Calculated properties

When Ir5Tl (Cmmm) is calculated with HISS, the cell volume is 179.9 Å³ and the number of formula units Z is 2.

When Mn2CoNi9 (P-3m1, trigonal) is calculated with DFT (PBEsol), the unit cell volume (Z = 1) is 128.5 Å³.